Simulation summary

| Compound | Space group | Case | Functional | Result |
|---|---|---|---|---|
| Tm5Ge3C | P63/mcm | - | r2SCAN meta-GGA | resistivity × MFP, worst axis 61.6 ×10⁻¹⁶ Ω m² |
| Ba3Ti2O7 | Fmm2 | interstitial H, in the growth that favours it most | r2SCAN with HSE06 band edges | formation energy at the VBM for charge state +1 -1.58 eV; formation energy at the VBM for charge state -1 4.98 eV |